Computed values

Cr5MoSi2 (space group No. 115) / MACE-MPA-0 (machine-learned potential) / conventional cell volume (Z = 1): 95.86 Å³